crystal; symmetry; theory; result
orthorhombic Y3ZnC3; #51; r2SCAN+rVV10; unit cell volume (14 atoms) 247.8 Å³
ZrTiO4; P21/m; DFT-PBE; unit cell volume (12 atoms) 134.2 Å³